First-principles data

At the r2SCAN level, tetragonal AgLa4Mg (P4/mmm) shows a bulk elastic modulus of 32 GPa. According to r2SCAN+rVV10, Ba(110) on KBr(001) (rock salt structure) (remark: this method failed a lab check: a work of adhesion's change between two substrates) has an interfacial cleavage energy of 0.24 J m-2, a W_ad (capped at 2γ_metal) of 0.24 J m-2 and a Young's contact angle of 113 deg. According to r2SCAN+rVV10 shifted to the HSE06 gap, tetragonal Ag2CdSiTe4 (I-42m) has a n_o(589 nm) of 3.34 and a n_c(589 nm) of 3.59. At the phonons alone in r2SCAN, at 300 K level, tetragonal MoNb2Se (P4/nmm) shows an electron mean free path λ at 300 K (r2SCAN) of 4.1 nm. At the r2SCAN level, orthorhombic Ag6Sc3Y (Amm2) shows an atomic volume of 20.0 Å3/atom. According to HSE06, Tl2MoF5 (C2/c) has a max abs(m) in Mo atomic spheres of 1.73 Bohr magnetons. At the HISS level, rhombohedral CHf6Sb (R-3) shows a near-Fermi-level density of states (DOS, window half-width ≈ 0.2 eV) of 0.283 states/eV per atom. According to r2SCAN+rVV10 with HSE06 band edges, the V_Mg defect in tetragonal ordered Mg0.5Cd0.5Te (I-42d) (remark: further charges may be stable) has a zero-phonon line energy E_ZPL for capture of an electron by the defect with charge -1 of 1.36 eV, a relaxation energy for electron capture in charge state -1 of 0.41 eV, a ⟨ħω⟩ (e⁻ capture, initial q = -1) of 15 meV, a HR factor S, lower limit (e⁻ capture, charge state -1) of 26.8, a classical energy barrier to non-radiative electron capture by the defect in charge state -1 of 0.54 eV and an emission peak energy for radiative electron capture in charge state -1 of 0.94 eV. According to LDA, tetragonal AsAu5Y (P4/mmm) (on the lattice of YPt5As) has a near-Fermi-level density of states (DOS, window half-width ≈ 0.2 eV) of 0.400 states/eV per atom. According to r2SCAN+rVV10, tetragonal Al3P2Sb (101) (I-4m2) (remark: may be polar) has a γ_surf of 1.11 J m-2. At the r2SCAN+rVV10 shifted to the HSE06 gap level, triclinic Mo2RuTe4 (P-1) shows a n(0) of 4.72, an optical dielectric constant of 22.3, a refractive index at 589 nm of 4.18, an optical birefringence (λ → ∞) of 0.468, a Δn at 589 nm of 0.401 and a direct optical absorption onset E_onset at 1 μm⁻¹ of 0.47 eV. At the PBEsol level, orthorhombic CoGa2Ta (Cmcm) (remark: without LO-TO splitting) shows a highest phonon wavenumber at q = 0 (without LO–TO splitting) of 292 cm-1.